compound, symmetry, method, result
Zr4AsP7, Pm, DFT (PBEsol), conventional cell volume 199.2 Å³; number of formula units Z 1
LiNbO3-type LiTaO3, -, hybrid DFT (HSE06), "conventional cell volume (hexagonal axes, Z = 6) 315.3 Å³; volume per atom 10.51 Å³"
YCuTe2, P3m1, DFT (PBEsol), conventional cell volume (4 atoms) 107.9 Å³
CuZn7C2, P4/mmm, PET-OMat-S (machine-learned potential), conventional cell volume 143.4 Å³; number of formula units Z 1
CaZnOS, P63mc, MS2, conventional cell volume 137.7 Å³; number of atoms in the cell 8
bcc Ta, -, DFT (PBEsol), conventional cell volume (2 atoms) 35.39 Å³
ScTaO4, P-4m2, DFT (PBEsol), conventional cell volume (Z = 1) 62.53 Å³
CuAgO2, I4122, DFT (r2SCAN), conventional cell volume (Z = 4) 201.1 Å³; volume per atom 12.57 Å³
Mg2NiZn3, R-3m, PET-OMat-S (machine-learned potential), conventional cell volume (hexagonal axes) 278.1 Å³; number of formula units Z 3; volume per atom 15.45 Å³
TaSTe, F-43m, hybrid DFT (HSE06), conventional cell volume 1176 Å³; number of formula units Z 16
HfW3N6, P63/mcm, DFT (r2SCAN), conventional cell volume 235.6 Å³; number of formula units Z 2; volume per atom 11.78 Å³
Hg2BiCl, R3m, DFT (PBE), conventional cell volume (hexagonal axes) 457.7 Å³; number of atoms in the cell 12; volume per atom 38.14 Å³